Calculated properties

C16H17ClO2Sn [Cc]
functional: r2SCAN+rVV10
average Bader charge of Sn: 1.83 e
average Bader charge of H: 0.05 e
average Bader charge of C: 0.01 e
average Bader charge of O: -1.28 e
average Bader charge of Cl: -0.28 e

Ca2Ag2Zn [P4/mbm]
functional: r2SCAN
average Bader charge of Ca: 1.36 e
average Bader charge of Ag: -1.11 e
average Bader charge of Zn: -0.48 e